K₂Se₂ (Cmce), temperature: 600, doping: 21; scattering in proportion to the density of states in r²SCAN with spin-orbit coupling; n-type Seebeck coefficient S (n = 10²¹ cm⁻³, T = 600 K, τ⁻¹ ∝ DOS): -40 μV/K; thermoelectric power for 10²¹ holes/cm³ at 600 K assuming a relaxation time inversely proportional to the density of states: 33 μV/K